First-principles data

compound & symmetry & functional & result \\
\hline
Cu2Pd3Se4 & P21/c & r²SCAN & unit cell volume 320.0 Å³; number of formula units Z 2 \\
Rb$_3$YBr$_6$ & #14 & r2SCAN+rVV10 & unit cell volume (Z = 2) 756.6 Å³ \\
Ca$_5$Al$_2$Si$_2$N$_8$ & #60 & r²SCAN & unit cell volume 875.2 Å³; number of atoms in the cell 68; volume per atom 12.87 Å³ \\
Nb$_2$WTa$_5$ & #44 & MACE-MPA-0 (machine-learned potential) & unit cell volume (Z = 2) 287.7 Å³ \\
C$_5$Si$_7$ & #8 & PET-OMat-S (machine-learned potential) & unit cell volume (Z = 2) 304.9 Å³ \\
Mo$_3$Ta$_2$NbC$_6$ & #164 & PBEsol & unit cell volume 126.7 Å³; number of atoms in the cell 12; volume per atom 10.55 Å³ \\
InTaW8Se6S12 & P63/mmc & r2SCAN+rVV10 & unit cell volume (56 atoms) 1242 Å³ \\
Mn$_8$Co$_{10}$NiPd & #139 & PBEsol & unit cell volume 446.2 Å³; number of atoms in the cell 40 \\
LiCuCl$_2$ & #156 & PET-OMat-S+D3(BJ) (machine-learned potential) & unit cell volume (Z = 1) 76.47 Å³; volume per atom 19.12 Å³ \\
Ga$_4$PAs$_2$Sb & #115 & GFN1-xTB (tight binding) & unit cell volume 198.4 Å³; number of formula units Z 1 \\
Al$_2$CS & #115 & SCAN & unit cell volume (4 atoms) 60.65 Å³ \\
Sn$_8$S$_2$Se$_3$Te$_3$ & #25 & SevenNet-0 (machine-learned potential) & unit cell volume 477.8 Å³; number of formula units Z 1; volume per atom 29.86 Å³ \\
Zn$_5$SbO$_7$F & #198 & HSE06 & unit cell volume 636.7 Å³; number of formula units Z 4 \\
NbSn2ReSe8 & Cm & rev-vdW-DF2 & unit cell volume (Z = 2) 567.7 Å³ \\
Al5B2P2Sb5 & R3m & r²SCAN & unit cell volume (hexagonal axes) 1002 Å³; number of atoms in the cell 42 \\
Y$_{10}$PN & #10 & HSE06 & unit cell volume 352.0 Å³; number of formula units Z 1 \\
Sc$_2$HfN$_2$ & #166 & rVV10 & unit cell volume (hexagonal axes) 216.5 Å³; number of formula units Z 3 \\
RuPd5 & P-62m & r²SCAN & unit cell volume 88.09 Å³; number of atoms in the cell 6 \\
zinc-blende BP & F-43m & PBE & unit cell volume (8 atoms) 93.97 Å³ \\
TiGe2N4 & P-3m1 & r2SCAN+rVV10 & unit cell volume (Z = 1) 78.33 Å³ \\
TlInBiH & #156 & LDA & unit cell volume 95.35 Å³; number of formula units Z 1 \\
BaCuSe$_2$ & #129 & r2SCAN+SOC & unit cell volume (8 atoms) 204.9 Å³ \\
SiSn & Cm & PBEsol & unit cell volume 319.0 Å³; number of atoms in the cell 12; volume per atom 26.58 Å³ \\
ZnO & - & rigid-ion Morse (force field) & unit cell volume (4 atoms) 46.52 Å³ \\
CrVF$_8$ & #4 & r2SCAN+U+rVV10 & unit cell volume 257.4 Å³; number of atoms in the cell 20 \\
HfTi$_8$Si$_{15}$O$_{48}$ & #1 & r2SCANh & unit cell volume (72 atoms) 846.7 Å³ \\
KSb & #14 & r²SCAN & unit cell volume 618.7 Å³; number of atoms in the cell 16 \\
Ti$_2$Re$_2$Rh$_2$AlSi$_2$ & #139 & r²SCAN & unit cell volume 250.6 Å³; number of atoms in the cell 18 \\
Rh$_2$AgZn$_9$ & #123 & r²SCAN & unit cell volume (Z = 1) 166.6 Å³; volume per atom 13.88 Å³ \\
Ni$_2$ZrGe$_2$ & #139 & SCAN & unit cell volume (10 atoms) 144.6 Å³ \\
GdBi$_{18}$Sb$_5$Se$_{36}$ & #6 & r2SCAN+rVV10 & unit cell volume (Z = 1) 1753 Å³ \\
Ag2In3 & C2/m & r²SCAN & unit cell volume (Z = 2) 216.3 Å³ \\